Calculated properties

AlCoF6 [R-3] was studied in DFT-r2SCAN, where its formation enthalpy equals -2.96 eV atom⁻¹.
Within DFT-r2SCAN, Sc5Pt2Ga5 [C2/m] is found to have a Sc 3d orbital occupancy per atom of 1.8, a centroid of the occupied Sc 3d PDOS (E_F = 0) of -1.82 eV, a Pt 5d orbital occupancy per atom of 8.9, a centroid of the occupied Pt 5d PDOS (E_F = 0) of -3.87 eV, a Ga 4s orbital occupancy per atom of 1.2 and a centroid of the occupied Ga 4s PDOS (E_F = 0) of -6.56 eV.
SrLa3Mg4 [I4/mmm] was studied in DFT-HSE06 (remark: doubtful: it includes the strain energy of another functional's geometry), where its formation enthalpy equals -0.12 eV atom⁻¹.
Within DFT-r2SCAN, Ta2Ga5 [P4/mbm] is found to have an average volume per atom of 16.9 Å³/atom.
MgPt6Ga [P4/mmm] was studied in MACE-MPA-0 (machine-learned potential), where its formation enthalpy equals -0.52 eV atom⁻¹.
La2MoN3 [C2/m] was studied in DFT-r2SCAN, where its net magnetization equals 0.00 μB per atom.
Ba4InTaO8 [Cmmm] was studied in DFT-r2SCAN, where its mean Bader effective charge Q_B of Ba equals 1.55 e, its mean Bader effective charge Q_B of In equals 1.93 e, its mean Bader effective charge Q_B of Ta equals 2.96 e and its mean Bader effective charge Q_B of O equals -1.39 e.
Within r2SCAN shifted to the HSE06 gap, K2Tl2SnO6 [C2/m] is found to have a refractive index n (λ → ∞) of 1.96, an optical dielectric constant of 3.83, an index of refraction at 589 nm of 2.03, a birefringence in the long-wavelength limit of 0.148, a double refraction for 589 nm light of 0.170 and a lowest photon energy with direct absorption coefficient α_dir ≥ 1 μm⁻¹ of 3.16 eV.
SrCdGeS4 [Ama2] was studied in r2SCAN+rVV10, where its average volume per atom equals 24.3 Å³/atom.
Within HSE06+BSE, body-centered cubic Ar (at 2 GPa) is found to have a binding energy E_b of the lowest-energy direct exciton of 1.829 eV, a lowest bright exciton energy of 8.745 eV and a refractive index n at 589 nm with electron-hole interaction of 1.501. As measured, Ar (solid, Fm-3m) has an exciton binding energy of 2.36 eV (depends on the exciton model applied). As measured, Ar (solid, Fm-3m) at ambient pressure has a refractive index of 1.291 (at 589 nm, 20 K).
Within r2SCAN+rVV10, RbNaCa2I6 [R3] is found to have an energy above the ground-state hull of 51 meV atom⁻¹, a cohesive energy E_c of 3.22 eV atom⁻¹, a theoretical density of 3.78 g cm⁻³ and a formation energy with SOC of -1.691 eV atom⁻¹.
Within DFT-r2SCAN, LiLuPtPb [F-43m] is found to have a DOS at the Fermi level of 0.005 per eV per atom.